First-principles data

Formula, Space group, Theory, Result
h-YInO3, -, HSE06, cell volume V 417.9 Å³; number of atoms in the cell 30
TlAu2PO4, "I-42m, #121", SevenNet-0 (machine-learned potential), cell volume V (16 atoms) 252.9 Å³; volume per atom 15.81 Å³
dolomite-type BaTi(BO3)2, "R-3, #148", r²SCANh, "cell volume V (hexagonal axes, 30 atoms) 359.1 Å³; volume per atom 11.97 Å³"
GdAl2, "P6/mmm, #191", PBEsol, cell volume V (Z = 1) 62.37 Å³
SrBe2N2, "I4/mcm, #140", r2SCAN, cell volume V (Z = 4) 237.0 Å³
PdNi5, "Cmmm, #65", PET-OMat-S (machine-learned potential), cell volume V 139.1 Å³; number of atoms in the cell 12
Ti2O3, "R-3m, #166", PET-MAD-S 1.6 (machine-learned potential), cell volume V (hexagonal axes) 356.4 Å³; number of atoms in the cell 15
K2Zn6O7, P42/mnm, r2SCAN, cell volume V 391.3 Å³; number of atoms in the cell 30
BiSbSeTe2, P2/m, HSE06+D3(BJ), cell volume V (Z = 2) 296.2 Å³; volume per atom 29.62 Å³
GdCo4P12, "Im-3, #204", PBE+U, cell volume V 475.0 Å³; number of formula units Z 2
NbSeS, "P-6m2, #187", rev-vdW-DF2, cell volume V 253.8 Å³; number of atoms in the cell 12
AgSbAsI, Pmc21, PBEsol, cell volume V 216.4 Å³; number of atoms in the cell 8
MnGeSb2, "I-42d, #122", r²SCAN+rVV10, cell volume V (Z = 4) 470.4 Å³
BaMn2P2, I4/mmm, vdW-DF2, cell volume V 219.5 Å³; number of atoms in the cell 10
Sr2MgH6, P-3m1, r2SCAN, cell volume V 108.5 Å³; number of atoms in the cell 9
In3PSb2, I4/mmm, PBE, cell volume V 319.1 Å³; number of atoms in the cell 12